Calculated properties

Nb3Pd2 (I4/mmm); r²SCAN; cell volume (Z = 2) 165.2 Å³